Calculated properties

Task: estimate the PET-OMATPES (a learned potential that was trained on r2SCAN), at its own relaxed structure and not DFT's result for full-Heusler Ni2TiSn.
Answer: unit cell volume (Z = 4) 223.4 Å³ and volume per atom 13.96 Å³